1. Ca6 N14 Ta7 [No. 176]: r2SCAN width of the spectral range with hyperbolic behavior 0.26 eV, C* value in CIELAB colour space 2, L* 57, colour coordinate a* -2, b* 0.0, minimum ħω_p over polarizations 0.38 eV
2. C3 Ti1 Zr2 [No. 164]: r2SCAN width of the spectral range with hyperbolic behavior 0.00 eV, C* value in CIELAB colour space 4, L* 72.2, colour coordinate a* 1, b* 3, minimum ħω_p over polarizations 3.41 eV
3. Hf2 In1 Nb1 [No. 123]: r2SCAN+rVV10 width of the spectral range with hyperbolic behavior 0.00 eV, C* value in CIELAB colour space 6, L* 73, colour coordinate a* 4, b* -4, minimum ħω_p over polarizations 3.24 eV
4. Cu1 Hf5 Pb3 [No. 193]: r2SCAN width of the spectral range with hyperbolic behavior 0.00 eV, C* value in CIELAB colour space 2, L* 74.9, colour coordinate a* -2, b* 1, minimum ħω_p over polarizations 1.87 eV